First-principles data

Task: estimate the r²SCAN+U result for TiGeMoO6 [No. 163] (300 K).
Answer: lattice thermal conductivity (κl) along [100] 8.8 W/(m·K), κ_lat (b axis) 8.8 W/(m·K) and κL,c 9.8 W/(m·K)

Q: What does SG4 give for B2 PdAl [No. 221] (-1.2% biaxial strain parallel to (001)) (remark: doubtful: the k-mesh, or the interpolation on it, may be too coarse)?
A: The minimum optical phonon frequency ω_min at the Γ point (imaginary modes negative) is 243.5 cm⁻¹.

Q: What does DFT-r2SCAN give for La3Cu4Zn2 [No. 12]?
A: The ħω_p (intraband, unscreened) is 4.45 eV, the minimum principal-axis bare plasma energy ħω_p,min is 3.71 eV, the lowest-energy plasmon is 11.87 eV, the plasmonic FOM (−Re ε/Im ε) at 633 nm is 1.7, the total solar absorptance of an opaque surface is 29 % and the visible light transmittance of a 10 nm film is 45 %.

Task: estimate the DFT-r2SCAN result for Y3PdAl3Ge2 [No. 189].
Answer: average volume per atom 19.8 Å3/atom

Task: estimate the DFT-r2SCAN result for Sr2IrC [No. 122].
Answer: elastic stiffness constant C11 80.3 GPa, elastic stiffness constant C12 5.7 GPa, elastic stiffness constant C13 9.4 GPa, elastic stiffness constant C33 344 GPa, elastic stiffness constant C44 7.7 GPa and elastic stiffness constant C66 20.9 GPa

Task: estimate the r²SCAN+U result for cubic perovskite RbVF3.
Answer: antiferromagnetic transition temperature 90 K, MFA critical temperature Tc 124 K, Curie–Weiss θ -126 K, spin wave (SW) bandwidth WSW 21 meV and spin-wave velocity vsw (maximum) 7.8 km s⁻¹
As measured, it has a Néel temperature of 130 K (cubic perovskite) and a Curie-Weiss temperature of -190 K (cubic perovskite, magnetic susceptibility).

Task: estimate the DFT-r2SCAN result for RuP2O7 [No. 2].
Answer: occupation n_4d per Ru atom 5.8, band center ε_4d − E_VBM of occupied Ru states -3.62 eV, occupation n_3p per P atom 1.1, band center ε_3p − E_VBM of occupied P states -6.95 eV, occupation n_2p per O atom 4.9 and band center ε_2p − E_VBM of occupied O states -4.61 eV

Q: What does DFT-r2SCAN give for Li3Y2ScS6 [No. 12]?
A: The distance to the convex hull is 7 meV atom⁻¹, the E_coh is 4.98 eV atom⁻¹ and the ρ_calc is 3.07 g/cc.

Q: What does OFR2 give for VMoCu2Al2 [No. 99]?
A: The average DOS within approximately ±0.4 eV of the Fermi level is 0.498 states/eV per atom and the alloy formation enthalpy from the P4/nmm parent compounds VCuAl and MoCuAl is -6.915 meV atom⁻¹.

Task: estimate the HSE06 with spin–orbit coupling result for Zn5TeSe4 [R3m].
Answer: a-axis Seebeck coefficient αa (undoped, T = 600 K) -258 μV/K, a-axis Seebeck coefficient αa (undoped, T = 900 K) -203 μV/K, intrinsic Seebeck coefficient along the c axis at 600 K -1094 μV/K and intrinsic Seebeck coefficient along the c axis at 900 K -778 μV/K

Q: What does DFT-HSE06 give for Pd2AuZn3 [No. 123] (+0.5% biaxial strain parallel to (001)) (remark: without LO-TO splitting)?
A: The highest Γ-point phonon frequency is 194 cm⁻¹.

Q: What does HSE06 with spin–orbit coupling give for C12H2AgBr2N4 [No. 2]?
A: The zero-doping Seebeck coefficient at room temperature in the third most conductive principal direction is 151 μV/K, the zero-doping Seebeck coefficient at 600 K in the third most conductive principal direction is 80 μV/K and the zero-doping Seebeck coefficient at 900 K in the third most conductive principal direction is 59 μV/K.

Q: What does DFT-r2SCAN give for YSc2Ga6 [No. 191]?
A: The Y-4d N(EF) per eV per Y atom is 0.54, the Sc-3d N(EF) per eV per Sc atom is 0.70, the Ga-4s N(EF) per eV per Ga atom is 0.020 and the Ga-4p N(EF) per eV per Ga atom is 0.18.

Q: What does DFT-HSE06 give for the complex formed by a F interstitial and a Sc-for-Ga substitution in GaN (remark: Sc_Ga–F_i(+1) can rearrange into a lower defect; Sc_Ga–F_i can rearrange into a lower defect; the host may rearrange around Sc_Ga–F_i(+1); shallow levels aren't counted)?
A: The highest charge state in which the defect is stable is 1 e.

Q: What does r²SCAN+rVV10 give for C13H18N2O [P21]?
A: The distance to the convex hull is 133 meV atom⁻¹, the E_coh is 4.69 eV atom⁻¹ and the ρ_calc is 1.25 g/cc.

Q: What does r²SCAN+rVV10 give for Ba4PaN4 [C2/m]?
A: The first-neighbor distance r(Pa–N) is 2.21 Å and the first-neighbor distance r(Ba–N) is 2.56 Å.